Computed values

Task: estimate the r²SCAN result for Pd2BiAs (space group R-3m).
Answer: closest Pd–As contact distance 2.54 Å and closest Pd–Bi contact distance 3.03 Å

Q: What does r2SCAN+rVV10 give for Br8 Hg2 Np1 Rb1 (space group P$\bar{1}$)?
A: The closest Hg–Br contact distance is 2.52 Å, the closest Np–Br contact distance is 2.87 Å and the closest Rb–Br contact distance is 3.45 Å.

Task: estimate the r²SCAN result for Mg3Ag2Zn (space group P4/mmm).
Answer: closest Mg–Zn contact distance 2.84 Å and closest Mg–Ag contact distance 2.85 Å

Task: estimate the r2SCAN+rVV10 result for Cs3 P2 Pt1 (space group C2/c).
Answer: distance between nearest phosphorus atoms 2.18 Å, closest Pt–P contact distance 2.28 Å, closest Cs–P contact distance 3.43 Å and closest Cs–Pt contact distance 3.52 Å

Task: estimate the r²SCAN result for YAu6Ga (space group C2/m).
Answer: closest Au–Ga contact distance 2.59 Å, distance between nearest gold atoms 2.81 Å and closest Y–Au contact distance 2.89 Å

Task: estimate the r²SCAN result for La2ScSnO (space group P4/mmm).
Answer: closest Sc–O contact distance 2.17 Å, closest La–O contact distance 2.61 Å and closest La–Sn contact distance 3.39 Å

Task: estimate the r²SCAN result for Na2TlAlF6 (space group R3).
Answer: closest Al–F contact distance 1.80 Å, closest Na–F contact distance 2.22 Å and closest Tl–F contact distance 2.55 Å

Task: estimate the r2SCAN+rVV10 result for Ag2BiTe3 (space group P21/m).
Answer: closest Ag–Te contact distance 2.80 Å and closest Bi–Te contact distance 3.05 Å

Q: What does r2SCAN+U give for Bi2 Ni1 O8 Pt1 (space group P2/m)?
A: The closest Ni–O contact distance is 1.99 Å, the closest Pt–O contact distance is 1.99 Å and the closest Bi–O contact distance is 2.09 Å.

Q: What does r2SCAN+U give for Na2NiPdF8 (space group Cmmm)?
A: The closest Ni–F contact distance is 1.88 Å, the closest Pd–F contact distance is 1.91 Å and the closest Na–F contact distance is 2.17 Å.

Task: estimate the r²SCAN result for Li1 Ni2 Si1 (space group Fm$\bar{3}$m).
Answer: closest Li–Ni contact distance 2.38 Å and closest Ni–Si contact distance 2.38 Å

Q: What does r2SCAN+U give for B2 Mn1 O6 Ti1 (space group R$\bar{3}$)?
A: The closest B–O contact distance is 1.38 Å, the closest Ti–O contact distance is 1.97 Å and the closest Mn–O contact distance is 2.21 Å.

Q: What does r2SCAN+rVV10 give for Cu1 Lu1 Ra1 Se3 (space group Cmcm)?
A: The closest Cu–Se contact distance is 2.45 Å, the closest Lu–Se contact distance is 2.76 Å and the closest Ra–Se contact distance is 3.32 Å.

Task: estimate the r2SCAN+rVV10 result for CuBr-IV (space group P4/nmm).
Answer: closest Cu–Br contact distance 2.49 Å

Q: What does r²SCAN give for SrTiTeO6 (space group P-31c)?
A: The closest Te–O contact distance is 1.93 Å, the closest Ti–O contact distance is 1.97 Å and the closest Sr–O contact distance is 2.55 Å.

Q: What does r²SCAN give for Rh9 Sn1 Ti2 (space group P4/mmm)?
A: The closest Ti–Rh contact distance is 2.65 Å, the distance between nearest rhodium atoms is 2.69 Å and the closest Rh–Sn contact distance is 2.73 Å.

Q: What does r2SCAN+rVV10 give for Sb2 Yb1 Zn2 (space group P$\bar{3}$m1)?
A: The closest Zn–Sb contact distance is 2.68 Å and the closest Yb–Sb contact distance is 3.15 Å.

Task: estimate the r²SCAN result for O8 Pd3 Sr2 (space group R$\bar{3}$m).
Answer: closest Pd–O contact distance 2.01 Å and closest Sr–O contact distance 2.38 Å

Q: What does r²SCAN give for Ag2 F9 Rb3 Zn1 (space group P$\bar{3}$m1)?
A: The closest Zn–F contact distance is 2.02 Å, the closest Ag–F contact distance is 2.17 Å and the closest Rb–F contact distance is 3.01 Å.

Q: What does r²SCAN give for Co2 Fe13 (space group C2/m)?
A: The closest Fe–Co contact distance is 2.45 Å and the distance between nearest iron atoms is 2.45 Å.

Q: What does r²SCAN give for F2 Pd1 (space group Pa$\bar{3}$)?
A: The closest Pd–F contact distance is 2.18 Å.

Task: estimate the r2SCAN+rVV10 result for Ba2 Se1 (space group P$\bar{3}$m1).
Answer: closest Ba–Se contact distance 3.29 Å

Q: What does r2SCAN+U give for Fr1 Ni1 O2 (space group C2/m)?
A: The closest Ni–O contact distance is 1.78 Å and the closest Fr–O contact distance is 3.02 Å.

Q: What does r²SCAN give for Fe1 Ru1 Sn1 Zr1 (space group F$\bar{4}$3m)?
A: The closest Fe–Sn contact distance is 2.78 Å and the closest Zr–Ru contact distance is 2.78 Å.

Task: estimate the r²SCAN result for Hf4 Mn3 Ru1 (space group P4/mmm).
Answer: closest Hf–Mn contact distance 2.68 Å and closest Hf–Ru contact distance 2.79 Å

Task: estimate the r²SCAN result for Al3 N3 Ti4 Y2 (space group C2/c).
Answer: closest Ti–N contact distance 2.07 Å, closest Y–N contact distance 2.42 Å and distance between nearest aluminum atoms 2.73 Å

Task: estimate the r²SCAN result for Ba6 Cu3 N5 (space group P4$_{2}$mc).
Answer: closest Cu–N contact distance 1.85 Å and closest Ba–N contact distance 2.71 Å

Q: What does r²SCAN give for Be1 F5 In1 (space group C2/c)?
A: The closest Be–F contact distance is 1.54 Å and the closest In–F contact distance is 2.07 Å.

Task: estimate the r2SCAN+rVV10 result for Cs2Au2SeS (space group Amm2).
Answer: closest Au–S contact distance 2.32 Å, closest Au–Se contact distance 2.43 Å, closest Cs–S contact distance 3.56 Å and closest Cs–Se contact distance 3.56 Å

Q: What does r²SCAN give for TmCuIn (space group P-62m)?
A: The closest Cu–In contact distance is 2.70 Å and the closest Tm–Cu contact distance is 2.94 Å.

Task: estimate the r2SCAN+rVV10 result for Cl2 Tl1 (space group I4$_{1}$/a).
Answer: closest Tl–Cl contact distance 2.46 Å

Task: estimate the r²SCAN result for Al1 Au5 Mg1 (space group P4/mmm).
Answer: closest Au–Al contact distance 2.59 Å, distance between nearest gold atoms 2.92 Å and closest Mg–Au contact distance 2.92 Å